When the (1 1 0) facet of V-W-Fe compound VWFe2 (space group P4/mmm, #123) (3.9 Å thin film) is calculated with DFT (PBEsol) (remark: doubtful), the mean distance to the nearest neighbour is 2.349 Å, the distance between the film's outermost nuclei is 2.460 Å and the shortest distance between two atoms is 2.308 Å. When the (0 0 1) facet of indium manganese iodide InMnI3 (space group C2/m, #12) (10.6 Å thin film) is calculated with DFT (PBEsol) (remark: not the ground state), the mean distance to the nearest neighbour is 2.766 Å, the distance between the film's outermost nuclei is 8.467 Å and the shortest distance between two atoms is 2.602 Å. We ran r2SCAN meta-GGA on the scandium carbide Sc3C2 (space group R-3m, #166) (cell parameters taken from Sc3N2) and found that its mean distance to the nearest neighbour is 2.171 Å and its mean distance from the C site to its 6 nearest neighbours is 2.231 Å. When BaSbAs2 (space group C2/m, #12) ([010], [100] shear strain component = +2.25%) is calculated with r2SCAN meta-GGA, the mean distance to the nearest neighbour is 2.719 Å, the shortest distance from Sb to its first shell of neighbours is 2.638 Å and the longest distance from Sb to its first shell of neighbours is 2.851 Å. When Ce2CN2O2 (space group P-3m1, #164) (cell parameters taken from Sm2CN2O2) is calculated with DFT (PBEsol), the mean distance to the nearest neighbour is 1.829 Å and the mean distance from the Ce site to its 7 nearest neighbours is 2.415 Å. We ran DFT (PBEsol) on the (010) surface of IrSnTe4 (space group C2/m) (8.2 Å film) and found that its mean distance to the nearest neighbour is 2.635 Å, its distance between the film's outermost nuclei is 6.220 Å and its shortest distance between two atoms is 2.522 Å. When the (11-20) surface of Si4CGe3 (space group P3m1) (5.5 Å film) is calculated with r2SCAN meta-GGA, the mean distance to the nearest neighbour is 2.193 Å, the distance between the film's outermost nuclei is 4.661 Å and the shortest distance between two atoms is 1.701 Å. When CsZn4P2As (space group P4/mmm) (on the lattice of CsCd4P2As) is calculated with r2SCAN meta-GGA, the mean distance to the nearest neighbour is 2.735 Å and the mean distance from the Zn site to its 8 nearest neighbours is 2.882 Å. When the (0 1 0) AlGaS2Se surface (space group Cm, #8) (5.6 Å thin film) is calculated with HSE06 hybrid DFT, the mean distance to the nearest neighbour is 2.213 Å, the distance between the film's outermost nuclei is 6.046 Å and the shortest distance between two atoms is 2.166 Å. When the Fe-Pd-Au compound FePd4Au (space group Pmmm, #47) (up-up-down-down spin configuration) is calculated with DFT (PBEsol), the mean distance to the nearest neighbour is 2.670 Å. We ran HSE06 hybrid DFT on the (0 0 1) Ca2NF surface (space group Fd-3m, #227) (4.9 Å thin film) and found that its mean distance to the nearest neighbour is 2.348 Å, its distance between the film's outermost nuclei is 2.475 Å and its shortest distance between two atoms is 2.319 Å. We ran r2SCAN meta-GGA on the Al-Ti-Rh compound Al3TiRh4 (space group P4/mmm, #123) (cell parameters taken from Mg3TiRh4) and found that its mean distance to the nearest neighbour is 2.661 Å and its mean distance from the Al site to its 8 nearest neighbours is 2.663 Å. We ran r2SCAN meta-GGA on Sn2SeTe (space group P4/mmm, #123) (cell parameters taken from Ge2SeTe) and found that its mean distance to the nearest neighbour is 2.903 Å and its mean distance from the Sn site to its 6 nearest neighbours is 2.904 Å. We ran r2SCAN meta-GGA on PdZnO2 (space group R-3m) (+1.8% shear strain between [1-100] and [0001]) and found that its mean distance to the nearest neighbour is 1.953 Å, its shortest distance from O to its first shell of neighbours is 1.927 Å and its longest distance from O to its first shell of neighbours is 2.045 Å. We ran HSE06 hybrid DFT on SiC (space group P3m1) (+3% biaxial strain in the (11-20) plane, other dimensions held) and found that its mean distance to the nearest neighbour is 1.907 Å, its shortest distance from C to its first shell of neighbours is 1.906 Å and its longest distance from C to its first shell of neighbours is 1.942 Å. When Nb2ZnGa5 (space group Cmmm) (on the lattice of Hf2ZnGa5) is calculated with DFT (PBEsol), the mean distance to the nearest neighbour is 2.715 Å and the mean distance from the Nb site to its 12 nearest neighbours is 2.869 Å. We ran r2SCAN+D3(BJ) on a sheet of NbMoS2Se2 (space group Cm) (2 layers) and found that its mean distance to the nearest neighbour is 2.461 Å, its height between the outermost atoms is 9.392 Å and its mean spacing of the layers is 6.168 Å. When PtPdGe2S6 (space group Cm, #8) (cell parameters taken from PdPtSi2S6) is calculated with r2SCAN+rVV10, the mean distance to the nearest neighbour is 2.247 Å and the mean distance from the Ge site to its 4 nearest neighbours is 2.228 Å. We ran DFT (PBEsol) on a (001) thin film of Mg-Y-Ni compound Mg2YNi (ca. 12 Å thick, in the ordered crystal's own setting, outermost Mg sites occupied by Zn) and found that its mean distance to the nearest neighbour is 2.641 Å, its height between the outermost atoms is 10.47 Å and its distance from a replaced site to the nearest atom of the rest of the film is 2.408 Å. When the (1 0 0) facet of zirconium titanium germanide Zr2Ti3Ge4 (space group P21/c, #14) (13.0 Å thin film) is calculated with r2SCAN meta-GGA, the mean distance to the nearest neighbour is 2.600 Å, the distance between the film's outermost nuclei is 11.96 Å and the shortest distance between two atoms is 2.527 Å. When the (0 1 0) facet of Au-Zn-Al compound Au5Zn2Al2 (space group C2/m, #12) (8.7 Å thin film) is calculated with r2SCAN meta-GGA, the mean distance to the nearest neighbour is 2.622 Å, the distance between the film's outermost nuclei is 6.683 Å and the shortest distance between two atoms is 2.579 Å. When IrAlCl6 (space group C2/m) (on the lattice of CoAlCl6) is calculated with r2SCAN+rVV10, the mean distance to the nearest neighbour is 2.314 Å and the mean distance from the Ir site to its 6 nearest neighbours is 2.341 Å. When the (0 0 1) facet of lanthanum bismuth antimonide LaBi2Sb2 (space group Cmcm, #63) (7.1 Å thin film) is calculated with DFT (PBEsol), the mean distance to the nearest neighbour is 3.149 Å, the distance between the film's outermost nuclei is 4.972 Å and the shortest distance between two atoms is 3.052 Å. We ran DFT (PBEsol) on a (110) thin film of Ga2PAs (~10 Å thick, outermost As replaced by N) and found that its mean distance to the nearest neighbour is 2.253 Å, its height between the outermost atoms is 8.727 Å and its distance from a replaced site to the nearest atom of the rest of the film is 1.886 Å.